First-principles data

We ran WC on cubic SiSe<sub>2</sub> (Pa-3) and found that its unit cell volume is 231.0 Å³ and its number of formula units Z is 4.
When cubic Cu<sub>2</sub>Se (Pn-3m) is calculated with PBEsol, the cell volume V (Z = 2) is 136.0 Å³ and the volume per atom is 22.67 Å³.
We ran r²SCAN on triclinic K<sub>3</sub>GeO<sub>3</sub>(NH<sub>2</sub>) (P-1) and found that its volume of the unit cell is 295.0 Å³ and its number of formula units Z is 2.
We ran PET-OMat-S (machine-learned potential) on Ga4P3N (Pm-3m) and found that its cell volume V (Z = 1) is 123.9 Å³.
We ran PET-OMat-S (machine-learned potential) on rhombohedral RhPt (R-3m) and found that its cell volume V (hexagonal axes) is 88.95 Å³ and its number of formula units Z is 3.
We ran MACE-MPA-0 (machine-learned potential) on orthorhombic Li<sub>2</sub>MnF<sub>4</sub> (Cmmm) and found that its unit cell volume is 170.8 Å³, its number of formula units Z is 2 and its volume per atom is 12.20 Å³.
When Al3GaN4 (P-43m) is calculated with WC, the unit cell volume (8 atoms) is 86.32 Å³ and the volume per atom is 10.79 Å³.
When ScZrTaV (Pmm2) is calculated with PBE, the unit cell volume is 76.90 Å³, the number of formula units Z is 1 and the volume per atom is 19.23 Å³.